DFT results

Q: What does r2SCAN+rVV10 give for C14H12CoN2O10 (P-1)?
A: The volume of the conventional unit cell (39 atoms) is 354.5 Å³.

Task: estimate the PBE result for tetragonal Pb2ScNbO6 (P4/mmm, No. 123).
Answer: unit cell volume (10 atoms) 137.5 Å³

Q: What does revTPSS give for hexagonal LaMg4Zn (P-6m2, No. 187)?
A: The unit-cell volume is 142.9 Å³ and the number of atoms in the cell is 6.

Q: What does PBEsol give for orthorhombic Zr3Ti2C4N (Imm2, No. 44)?
A: The unit-cell volume (Z = 2) is 230.1 Å³ and the volume per atom is 11.51 Å³.

Task: estimate the PBE result for monoclinic SnGeSiO6 (P2, No. 3).
Answer: cell volume (Z = 1) 158.9 Å³

Q: What does AM05 give for monoclinic SrBiS2Cl (C2/m, No. 12)?
A: The unit-cell volume (Z = 4) is 582.5 Å³.

Task: estimate the PET-OMat-S (machine-learned potential) result for cubic Ag3Al (Pm-3m, No. 221).
Answer: unit cell volume 68.54 Å³ and number of formula units Z 1

Task: estimate the r2SCAN result for monoclinic MgCdZn4P4 (C2/m, No. 12).
Answer: unit cell volume 355.4 Å³ and number of formula units Z 2

Task: estimate the PBEsol result for hexagonal V3ZnN2 (P63/mmc, No. 194).
Answer: volume of the unit cell 124.1 Å³ and number of formula units Z 2

Q: What does r2SCAN+U give for monoclinic Ba2CuAlF9 (P21, No. 4)?
A: The unit cell volume is 363.5 Å³ and the number of atoms in the cell is 26.

Task: estimate the r2SCAN result for Ti4AlGeC2 (P-6m2).
Answer: unit cell volume 108.8 Å³ and number of formula units Z 1

Q: What does r2SCAN+rVV10 give for Tl4OTe (P21/m)?
A: The cell volume V (Z = 2) is 362.2 Å³.